First-principles data

TaNb2VC2 (P3m1)
functional: MACE-MPA-0 (machine-learned potential)
bulk modulus: 246 GPa

Fe3Al (I4/mmm)
functional: r2SCAN
shear modulus: 45 GPa
Young's modulus: 124 GPa
lab value: Fe3Al (DO3, Fm-3m): Young's modulus 140 GPa (listed for Cr-containing Fe3Al (about 5% Cr, minor Mo, Nb, Zr, B))

ordered Hf1.5Zr0.5Au (P4mm)
functional: r2SCAN
states at the Fermi level: 0.33 per eV per atom

RuB (P-6m2), at a temperature of 600 K
functional: r2SCAN
cubic forces at classical thermal displacements percent of harmonic: 17
four phonon percent of heat carrying phonons scattering: 7
tunnelling percent of conductivity: 0.00

PdAu2Sn4 (R-3m), +3% [0001] uniaxial strain, lateral dimensions fixed
functional: r2SCAN
lowest optical phonon at the zone centre (negative if imaginary): 18.85 cm⁻¹

NaAgSnSe3 (P21/m)
functional: r2SCAN+rVV10
band centre from the valence band top (filled shells, Se 4p): -2.58 eV

TiZnBi (I4/mmm), +5.4% [110]/[001] shear strain
functional: HSE06
lowest optical phonon at the zone centre (negative if imaginary): 67.43 cm⁻¹

CoAlW2O8 (P-1)
functional: r2SCAN+U
energy above hull: 52 meV/atom
density: 7.68 g/cm³

LaSc3Ga4 (Pmma)
functional: r2SCAN
plasma frequency: 3.09 eV
rms Fermi velocity: 3.55 ×10⁵ m/s
resistivity times mean free path: 22.0 ×10⁻¹⁶ Ω m²
lowest plasma frequency: 2.95 eV
highest plasma frequency: 3.20 eV
resistivity times mean free path along best axis: 20.1 ×10⁻¹⁶ Ω m²

half-Heusler TiNiPb
functional: r2SCAN
volume: 18.0 Å³/atom

Ac2AgNiO6 (P21/c)
functional: r2SCAN+U
states at Fermi level with spin-orbit coupling: 0.15 per eV per atom

C7H4Br2O (P21/m), +3% biaxial strain in the (010) plane
functional: LDA
calculated smallest direct gap: 2.240 eV

Ti3TaFe2 (P4/mmm)
functional: r2SCAN
plasma frequency: 3.98 eV
rms Fermi velocity: 3.65 ×10⁵ m/s
resistivity times mean free path: 12.3 ×10⁻¹⁶ Ω m²
lowest plasma frequency: 3.15 eV
highest plasma frequency: 4.34 eV
resistivity times mean free path along best axis: 10.6 ×10⁻¹⁶ Ω m²

Ca4AsS2Cl (I4/mmm)
functional: LDA
calculated smallest direct gap: 1.262 eV

wurtzite InP
functional: r2SCAN+rVV10 and r2SCAN
strongest infrared line: 302 cm-1
strongest infrared line's intensity: 476 km/mol
total infrared intensity: 752 km/mol
highest polar longitudinal frequency: 343 cm-1
lab value: InP (F-43m): zone-centre LO phonon 348 cm⁻¹ (300 K)

C16H16O6 (P-1)
functional: r2SCAN+rVV10
mean Bader basin volume (C): 9.2 Å³
mean Bader basin volume (H): 6.2 Å³
mean Bader basin volume (O): 14.4 Å³

Ga(HF2)F2 (P21/m)
functional: r2SCAN+rVV10
volume: 11.2 Å³/atom

Im-3m Nb(110) on Pm-3m RbHgF3(110)
functional: r2SCAN+rVV10 with HSE06 band edges
remark: this method failed a lab check: a barrier's change between two metals on one substrate
electron barrier: -0.27 eV
hole barrier: 2.49 eV

TiGeTe6 (C2/m), (100) face, outermost layer 2 Te, subsurface 2 Te and Te, from the bulk band edges
functional: r2SCAN+rVV10
surface ionization energy: 4.91 eV

Cs5F4Cl (C2/m)
functional: r2SCAN+D3(BJ)-ATM
remark: without LO-TO splitting
highest zone-center phonon frequency: 204 cm-1

Ag2CdSiTe2Se2 (Fmm2)
functional: r2SCAN+rVV10 shifted to the HSE06 gap
refractive index at 589 nm (along a): 2.72
refractive index at 589 nm (along b): 3.22
refractive index at 589 nm (along c): 3.21

MoNiRhPt (I-4m2)
functional: r2SCAN
mean Bader basin volume (Mo): 12.6 Å³
mean Bader basin volume (Ni): 10.8 Å³
mean Bader basin volume (Rh): 14.5 Å³
mean Bader basin volume (Pt): 16.8 Å³

CSe2 (P42/mnm), 3 GPa
functional: GLLB-SC
remark: doubtful
hole mass (harmonic mean over directions): 0.593 m_e

Tl2TcBr2F4 (C2/m)
functional: r2SCAN+rVV10 shifted to the HSE06 gap
onset of direct absorption at 1 per μm: 3.14 eV
calculated onset above band gap: 0.28 eV
direct absorption at 589 nm: 0.00 per μm
efficiency of an ideal solar cell 0.5 μm thick by direct absorption: 2.7 %